[EAM (force field)] AgCu5 [P4/mmm, tetragonal], uniaxial strain ∥ [110]: +1.5%: strain energy = 0.763 meV per atom, uniaxial tensile stress (negative in compression) = 1.306 GPa
[PET-OMat-S (machine-learned potential)] MgZn5Se2Te4 [P3m1, trigonal], -1.2% biaxial strain parallel to (0001): strain energy = 2.280 meV per atom, mean in-plane stress σ∥ (positive = tensile) = -1.088 GPa